Calculated properties

According to r²SCAN+rVV10, BaLa2S4 in Pnma (at 600 K) has a phonon frequency below which 50% of the heat is carried for a grain size of 100 nm of 47 cm-1 and a phonon frequency below which 90% of the heat is carried for a grain size of 100 nm of 111 cm-1. According to r²SCAN, Sr3TeO6 in No. 14 (at 600 K) has a phonon frequency below which 50% of the heat is carried for a grain size of 100 nm of 57 cm-1 and a phonon frequency below which 90% of the heat is carried for a grain size of 100 nm of 197 cm-1.